Simulation summary

| compound | symmetry | theory | energy above the convex hull of competing phases [meV/atom] |
|---|---|---|---|
| ordered CaGa$_{1.75}$Al$_{0.25}$O$_{4}$ | #6 | r²SCAN | 14 |